At the r²SCAN with spin-orbit coupling level, HgTe in P42/mnm shows an E_inv (r2SCAN, negative for inverted bands) of -0.54 eV.